First-principles data

YRuGa₃ (Pm3̄m, #221), neutral V(Ru), Ru-rich | r2SCAN meta-GGA | defect formation enthalpy ΔHf 2.2 eV
In₃PAsSb (Pm, #6), neutral P(As) (site 2 of 2), 24-atom cell, from the pure elements | GGA-PBEsol | defect formation enthalpy ΔHf 0.1 eV